Calculated properties

GdIrGe2 (Immm), 155Gd Mössbauer spectrum; r2SCAN; mean IS (vs. SmPd₃ source): 0.57 mm/s
Gd1 O4 Ru1 (P1̄, no. 2), gadolinium-155 Mössbauer spectra; r2SCAN; mean IS (vs. SmPd₃ source): 0.53 mm/s